monoclinic GeP / r2SCAN+rVV10 / rms displacement along one axis at 298 K (Ge): 0.101 Å / rms displacement along one axis at 298 K (P): 0.105 Å
antifluorite Na2Se [Fm-3m] / r2SCAN+rVV10 / rms displacement along one axis at 298 K (Na): 0.137 Å / rms displacement along one axis at 298 K (Se): 0.114 Å
MnVSbO6 [Pbcn] / r2SCAN+U / rms displacement along one axis at 298 K (Mn): 0.076 Å / rms displacement along one axis at 298 K (V): 0.060 Å / rms displacement along one axis at 298 K (Sb): 0.054 Å / rms displacement along one axis at 298 K (O): 0.076 Å
MgZnSeS [P3m1] / r2SCAN / rms displacement along one axis at 298 K (Mg): 0.114 Å / rms displacement along one axis at 298 K (Zn): 0.114 Å / rms displacement along one axis at 298 K (Se): 0.101 Å / rms displacement along one axis at 298 K (S): 0.104 Å
orthorhombic Pr2SiO4Te / r2SCAN / rms displacement along one axis at 298 K (Pr): 0.076 Å / rms displacement along one axis at 298 K (Si): 0.064 Å / rms displacement along one axis at 298 K (O): 0.080 Å / rms displacement along one axis at 298 K (Te): 0.087 Å
K3AcBi2S6 [C2/m] / r2SCAN+rVV10 / rms displacement along one axis at 298 K (K): 0.130 Å / rms displacement along one axis at 298 K (Bi): 0.111 Å / rms displacement along one axis at 298 K (Ac): 0.098 Å / rms displacement along one axis at 298 K (S): 0.109 Å
AgCu2VSe4 [P-42m] / r2SCAN / rms displacement along one axis at 298 K (Ag): 0.151 Å / rms displacement along one axis at 298 K (Cu): 0.127 Å / rms displacement along one axis at 298 K (V): 0.094 Å / rms displacement along one axis at 298 K (Se): 0.114 Å
K2PdBrCl3 [Amm2] / r2SCAN+rVV10 / rms displacement along one axis at 298 K (K): 0.160 Å / rms displacement along one axis at 298 K (Pd): 0.134 Å / rms displacement along one axis at 298 K (Br): 0.154 Å / rms displacement along one axis at 298 K (Cl): 0.153 Å